Simulation summary

When NiFeAs in P4/nmm is calculated with DFT (r2SCAN), the density of states at the Fermi level is 0.69 per eV per atom.